First-principles data

Ti4V2Si3C3 (C2/c) | r²SCAN | energy above hull 45 meV/atom | cohesive energy 6.20 eV/atom | states at Fermi level 0.43 per eV per atom | unenhanced Sommerfeld coefficient 12.1 mJ/(mol K²) | density 4.68 g/cm³
B4Cr3O12Sr (R32, rhombohedral) | r2SCAN+U | energy above hull 56 meV/atom | states at Fermi level 0.29 per eV per atom | unenhanced Sommerfeld coefficient 13.8 mJ/(mol K²) | density 4.03 g/cm³
AgBa12Pd6 (Im-3, cubic) | r²SCAN | energy above hull 44 meV/atom | cohesive energy 3.13 eV/atom | states at Fermi level 0.48 per eV per atom | unenhanced Sommerfeld coefficient 21.7 mJ/(mol K²) | density 5.22 g/cm³
CoMo2Rh5 (Amm2, orthorhombic) | r²SCAN | energy above hull 24 meV/atom | cohesive energy 5.60 eV/atom | states at Fermi level 0.70 per eV per atom | unenhanced Sommerfeld coefficient 13.20 mJ/(mol K²) | density 11.58 g/cm³